First-principles data

## Y2Au3Al4Si (P-4m2)
DFT-r2SCAN results
resistivity × MFP, worst axis: 28.0 ×10⁻¹⁶ Ω m²

## Rb3Ag2MgBr9 (P-3m1)
r²SCAN+rVV10 results
resistivity × MFP, worst axis: 149 ×10⁻¹⁶ Ω m²

## TbCoC2 (Amm2, no. 38)
DFT-r2SCAN results
resistivity × MFP, worst axis: 34.5 ×10⁻¹⁶ Ω m²

## BaCa2Zn2Sn2 (R-3m)
DFT-r2SCAN results
resistivity × MFP, worst axis: 127 ×10⁻¹⁶ Ω m²